Simulation summary

W2MoSe2S4 [P3m1] was studied in r²SCAN+rVV10, where its distance to the convex hull equals 41 meV atom⁻¹, its E$_{coh}$ equals 5.32 eV atom⁻¹, its density equals 7.10 g/cc and its spin-orbit-corrected formation energy per atom equals -0.804 eV atom⁻¹. Within r²SCAN+rVV10, C4N4S3 [Pbcn] is found to have a distance to the convex hull of 564 meV atom⁻¹, an E$_{coh}$ of 4.84 eV atom⁻¹ and a density of 1.96 g/cc. Within DFT (r2SCAN), dilithium oxalate (Li$_{2}$C$_{2}$O$_{4}$) [P2$_{1}$/c, monoclinic] is found to have a distance to the convex hull of 59 meV atom⁻¹, an E$_{coh}$ of 5.43 eV atom⁻¹ and a density of 2.20 g/cc. Within r²SCAN+rVV10, C16H17IO3 [P-1] is found to have a distance to the convex hull of 228 meV atom⁻¹, an E$_{coh}$ of 4.81 eV atom⁻¹, a density of 1.78 g/cc and a spin-orbit-corrected formation energy per atom of -0.133 eV atom⁻¹.